DFT results

Calculations on LaSnF7 (#14) with HSE06 yield a theoretical band-gap energy of 7.8 eV.